Simulation summary

formula; symmetry; method; result
vertical MgBr2/ZrSeS heterostructure of monolayers; -; r2SCAN+rVV10; "binding energy 10.7 meV/Å²; spacing 3.39 Å; interface dipole -0.0870 eV"
Cs3KH4; Cmmm; DFT (PBEsol); bulk modulus 11 GPa